{"formula": "spinel nickel germanate", "case": "temperature: 300, mass of: Ge, mass: 28.1", "xc": "Boltzmann equation in r²SCAN+U, with Ge's mass set to 28.1", "average phonon linewidth-to-frequency ratio at 300 K from the r2SCAN+U Boltzmann transport equation with the mass of one element modified [%]": 0.93, "κ_C/(κ_P + κ_C) at T = 300 K (phonon BTE, r2SCAN+U, mass substitution on one element) [%]": 1.36, "relative contribution of four-phonon processes to the scattering of heat-carrying modes at 300 K, from the r²SCAN+U Boltzmann transport equation with the atomic mass of one element modified [%]": 3.0, "mean free path Λ_50 at which the normalised cumulative κ_lat reaches 0.5 (r²SCAN+U BTE, one element's mass modified, T = 300 K) [nm]": 189.7}